| Formula | Symmetry | Case | Functional | (1/ρ)(dρ/dT) of the phonon-limited resistivity at room temperature in r2SCAN with any SOC correction [% per K] |
|---|---|---|---|---|
| TiP-type HfAs | - | spin-orbit: if heavy | Ziman's formula (on r2SCAN's electron-phonon coupling, with PBEsol's spin-orbit correction) | 0.354 |
| Sc2SbTe | P6_3/mmc, #194 | spin-orbit: if heavy | Ziman's formula (on r2SCAN's electron-phonon coupling, with PBEsol's spin-orbit correction) | 0.367 |